First-principles data

r2SCAN with HSE06 band edges predicts that a Sr<sub>i</sub> center in cubic SrLa<sub>2</sub>O<sub>4</sub> [Fd-3m] (under the most favorable growth conditions for the defect) (remark: further charges may be stable) has a formation energy (charge +2, Fermi level at VBM) of -6.49 eV.
r2SCAN with HSE06 band edges predicts that a La<sub>Ga</sub> center in rhombohedral ZnInGaO<sub>4</sub> [R3m] (under the most favorable growth conditions for the defect) has a formation energy (charge +1, Fermi level at VBM) of 1.87 eV and a formation energy (charge 0, Fermi level at VBM) of 2.30 eV.
r2SCAN with HSE06 band edges predicts that a Br<sub>Se</sub> center in 4M-YSeF (Wyckoff site 2e at 0.16, 0.25, 0.99, growth conditions giving the lowest defect formation energy) (remark: further charges may be stable) has a formation energy (charge +1, Fermi level at VBM) of -1.83 eV.
r2SCAN with HSE06 band edges gives a Ga<sub>Ag</sub> center in tetragonal AgGaSiS<sub>4</sub> [I-4] (under the most favorable growth conditions for the defect) a formation energy (charge -4, Fermi level at VBM) of 15.54 eV.
r2SCAN with HSE06 band edges gives Ag on Bi's site in AgBi3O2(PO4)2 [P1] (site 1a at 0.18 0.59 0.07, in equilibrium with the phases into which the crystal would decompose) (remark: further charges may be stable) a formation energy (charge -2, Fermi level at VBM) of 3.50 eV.
r2SCAN with HSE06 band edges predicts that a Li<sub>Cd</sub> center in tetragonal AgCuCdSiS<sub>4</sub> [I-4] (under the most favorable growth conditions for the defect) has a formation energy (charge 0, Fermi level at VBM) of 0.94 eV and a formation energy (charge -1, Fermi level at VBM) of 1.09 eV.
r2SCAN with HSE06 band edges predicts that a Va<sub>As</sub> center in orthorhombic Al<sub>5</sub>As<sub>3</sub>S<sub>3</sub> [Pmm2] (Wyckoff 1c, x = 0.5, y = 0, z = 0.26, in the chemical potential limit that most favors the defect) (remark: further charges may be stable) has a formation energy (charge +3, Fermi level at VBM) of 1.62 eV, a formation energy (charge +2, Fermi level at VBM) of 1.78 eV, a formation energy (charge +1, Fermi level at VBM) of 1.70 eV, a formation energy (charge 0, Fermi level at VBM) of 2.81 eV, a formation energy (charge -1, Fermi level at VBM) of 3.91 eV and a formation energy (charge -2, Fermi level at VBM) of 6.36 eV.
r2SCAN+rVV10 with HSE06 band edges predicts that a C<sub>P</sub> center in tetragonal AgIn<sub>3</sub>P<sub>2</sub>Se<sub>2</sub> [P-4m2] (under the most favorable growth conditions for the defect) has a formation energy (charge 0, Fermi level at VBM) of 3.31 eV and a formation energy (charge -1, Fermi level at VBM) of 3.38 eV.
r2SCAN+rVV10 with HSE06 band edges gives an Y<sub>Ga</sub> center in orthorhombic Ba<sub>2</sub>YGaTe<sub>5</sub> [Cmc2<sub>1</sub>] (under the most favorable growth conditions for the defect) a formation energy (charge 0, Fermi level at VBM) of 0.45 eV and a formation energy (charge -2, Fermi level at VBM) of 3.39 eV.
r2SCAN+rVV10 with HSE06 band edges predicts that interstitial O in α-SnO [P4/nmm] (in the growth that favours it most) (remark: further charges may be stable) has a formation energy (charge 0, Fermi level at VBM) of 1.17 eV and a formation energy (charge -1, Fermi level at VBM) of 2.34 eV.
r2SCAN with HSE06 band edges predicts that a H<sub>i</sub> center in orthorhombic BaGeOF<sub>4</sub> [Pbcm] (under the most favorable growth conditions for the defect) has a formation energy (charge +1, Fermi level at VBM) of -1.97 eV and a formation energy (charge -1, Fermi level at VBM) of 6.92 eV.
r2SCAN with HSE06 band edges gives a Dy<sub>Ba</sub> center in tetragonal Ba<sub>3</sub>Hf<sub>2</sub>O<sub>7</sub> [I4/mmm] (Wyckoff site 4e at 0, 0, 0.19, growth conditions giving the lowest defect formation energy) (remark: further charges may be stable) a formation energy (charge +1, Fermi level at VBM) of -2.26 eV and a formation energy (charge 0, Fermi level at VBM) of 2.58 eV.
r2SCAN with HSE06 band edges predicts that a Sr<sub>Ga</sub> center in GaAs (under the most favorable growth conditions for the defect) has a formation energy (charge 0, Fermi level at VBM) of 2.93 eV and a formation energy (charge -1, Fermi level at VBM) of 3.43 eV.
r2SCAN with HSE06 band edges predicts that V on Ga's site in Ga3O3(PO4) [R3m] (in the growth that favours it most) has a formation energy (charge +2, Fermi level at VBM) of -4.47 eV, a formation energy (charge +1, Fermi level at VBM) of -2.80 eV and a formation energy (charge -1, Fermi level at VBM) of 5.88 eV.
r2SCAN+rVV10 with HSE06 band edges predicts that a N<sub>Se</sub> center in orthorhombic Ga<sub>5</sub>As<sub>3</sub>Se<sub>3</sub> [Pmm2] (2h position, fractional coordinates 0.5, 0.35, 0.28, optimal growth conditions for forming this defect) (remark: further charges may be stable) has a formation energy (charge +1, Fermi level at VBM) of 2.08 eV, a formation energy (charge 0, Fermi level at VBM) of 1.99 eV and a formation energy (charge -1, Fermi level at VBM) of 2.48 eV.
r2SCAN+rVV10 with HSE06 band edges predicts that a Cu<sub>Sb</sub> center in rhombohedral CuSbS<sub>3</sub> [R-3] (under the most favorable growth conditions for the defect) (remark: further charges may be stable) has a formation energy (charge -1, Fermi level at VBM) of 2.36 eV.
r2SCAN with HSE06 band edges predicts that F on O's site in Ca2Al2O5 [Ima2] (site 8c at 0.01 0.75 0.24, in the growth that favours it most) has a formation energy (charge +1, Fermi level at VBM) of -2.78 eV.
r2SCAN with HSE06 band edges gives a N<sub>O</sub> center in orthorhombic Al<sub>2</sub>SiO<sub>5</sub> [Pnnm] (4g site at (0.42, 0.64, 0), under growth conditions most favorable to the defect) (remark: further charges may be stable) a formation energy (charge +3, Fermi level at VBM) of 1.03 eV, a formation energy (charge +1, Fermi level at VBM) of 1.50 eV, a formation energy (charge 0, Fermi level at VBM) of 2.46 eV and a formation energy (charge -1, Fermi level at VBM) of 5.27 eV.
r2SCAN+rVV10 with HSE06 band edges predicts that a Mg<sub>Al</sub> center in tetragonal Ag<sub>2</sub>InAlSe<sub>4</sub> [I-4] (under the most favorable growth conditions for the defect) has a formation energy (charge 0, Fermi level at VBM) of 1.19 eV and a formation energy (charge -1, Fermi level at VBM) of 1.30 eV.
r2SCAN with HSE06 band edges gives Ge on Al's site in Al2GeO4F2 [Pnma] (in the growth that favours it most) a formation energy (charge +1, Fermi level at VBM) of -2.79 eV, a formation energy (charge 0, Fermi level at VBM) of 2.54 eV and a formation energy (charge -1, Fermi level at VBM) of 7.63 eV.
r2SCAN with HSE06 band edges predicts that a Va<sub>Ni</sub> center in rhombohedral SrNiF<sub>6</sub> [R-3m] (under the most favorable growth conditions for the defect) (remark: further charges may be stable) has a formation energy (charge +1, Fermi level at VBM) of 4.37 eV, a formation energy (charge 0, Fermi level at VBM) of 6.20 eV, a formation energy (charge -1, Fermi level at VBM) of 8.76 eV, a formation energy (charge -2, Fermi level at VBM) of 11.66 eV, a formation energy (charge -3, Fermi level at VBM) of 15.53 eV and a formation energy (charge -4, Fermi level at VBM) of 19.39 eV.
r2SCAN+rVV10 with HSE06 band edges gives an O<sub>P</sub> center in orthorhombic BaCaMgAsP [Cmc2<sub>1</sub>] (under the most favorable growth conditions for the defect) a formation energy (charge +1, Fermi level at VBM) of 1.03 eV, a formation energy (charge 0, Fermi level at VBM) of 2.21 eV and a formation energy (charge -1, Fermi level at VBM) of 4.14 eV.
r2SCAN+rVV10 with HSE06 band edges predicts that a Va<sub>S</sub> center in monoclinic SbS<sub>2</sub> [C2/m] (most favourable growth environment for this defect, position 4i, (x, y, z) = (0.49, 0, 0.68)) (remark: further charges may be stable) has a formation energy (charge +2, Fermi level at VBM) of 0.61 eV, a formation energy (charge +1, Fermi level at VBM) of 0.34 eV, a formation energy (charge 0, Fermi level at VBM) of 0.54 eV and a formation energy (charge -2, Fermi level at VBM) of 1.95 eV.
r2SCAN+rVV10 with HSE06 band edges gives a Se<sub>As</sub> center in rhombohedral SrCa<sub>8</sub>As<sub>6</sub> [R-3] (under the most favorable growth conditions for the defect) (remark: further charges may be stable) a formation energy (charge +1, Fermi level at VBM) of -0.75 eV and a formation energy (charge 0, Fermi level at VBM) of 1.24 eV.
r2SCAN with HSE06 band edges predicts that a Mg<sub>Sc</sub> center in monoclinic ScAl<sub>3</sub>N<sub>4</sub> [Cm] (under the most favorable growth conditions for the defect) has a formation energy (charge -1, Fermi level at VBM) of 2.07 eV.
r2SCAN+rVV10 with HSE06 band edges gives a Si<sub>Ga</sub> center in tetragonal GaAlSb<sub>2</sub> [P-4m2] (under the most favorable growth conditions for the defect) a formation energy (charge +1, Fermi level at VBM) of 0.21 eV, a formation energy (charge 0, Fermi level at VBM) of 1.30 eV and a formation energy (charge -1, Fermi level at VBM) of 2.70 eV.
r2SCAN with HSE06 band edges predicts that a S<sub>Zn</sub> center in orthorhombic CdZnS<sub>2</sub> [Pmc2<sub>1</sub>] (under the most favorable growth conditions for the defect) (remark: further charges may be stable) has a formation energy (charge +2, Fermi level at VBM) of 1.12 eV, a formation energy (charge +1, Fermi level at VBM) of 1.47 eV, a formation energy (charge 0, Fermi level at VBM) of 2.08 eV, a formation energy (charge -1, Fermi level at VBM) of 3.82 eV and a formation energy (charge -2, Fermi level at VBM) of 5.46 eV.
r2SCAN with HSE06 band edges gives a C<sub>O</sub> center in κ-Al<sub>2</sub>O<sub>3</sub> (Wyck. 4a, frac. coords. 0.02 0.82 0.13, most defect-favoring growth limit) a formation energy (charge +4, Fermi level at VBM) of -4.42 eV, a formation energy (charge +3, Fermi level at VBM) of -2.70 eV, a formation energy (charge +2, Fermi level at VBM) of -0.37 eV, a formation energy (charge +1, Fermi level at VBM) of 2.03 eV, a formation energy (charge -1, Fermi level at VBM) of 7.64 eV and a formation energy (charge -2, Fermi level at VBM) of 12.06 eV.
r2SCAN with HSE06 band edges predicts that a C<sub>P</sub> center in rhombohedral YZnPO [R-3m] (under the most favorable growth conditions for the defect) has a formation energy (charge 0, Fermi level at VBM) of 2.42 eV and a formation energy (charge -1, Fermi level at VBM) of 2.45 eV.
r2SCAN with HSE06 band edges predicts that a Te<sub>S</sub> center in monoclinic CuAlTeS [Cc] (under the most favorable growth conditions for the defect) has a formation energy (charge +1, Fermi level at VBM) of 0.44 eV, a formation energy (charge 0, Fermi level at VBM) of 0.14 eV, a formation energy (charge -1, Fermi level at VBM) of 2.82 eV and a formation energy (charge -2, Fermi level at VBM) of 5.00 eV.
r2SCAN with HSE06 band edges gives Mo on Nb's site in Nb2Pd3Se8 [Pbam] (in the growth that favours it most) (remark: further charges may be stable) a formation energy (charge +1, Fermi level at VBM) of -0.21 eV, a formation energy (charge 0, Fermi level at VBM) of 0.55 eV and a formation energy (charge -1, Fermi level at VBM) of 1.85 eV.
r2SCAN with HSE06 band edges predicts that Li on Mg's site in Ba2MgSi2O7 [C2/c] (in the growth that favours it most) (remark: further charges may be stable) has a formation energy (charge 0, Fermi level at VBM) of 1.42 eV and a formation energy (charge -1, Fermi level at VBM) of 3.16 eV.